Task: estimate the PBE0 result for Be2ThF8 (#82).
Answer: cell volume V 275.0 Å³ and number of formula units Z 2

Task: estimate the EAM (force field) result for Ni4Au (#12).
Answer: cell volume V 123.9 Å³ and number of formula units Z 2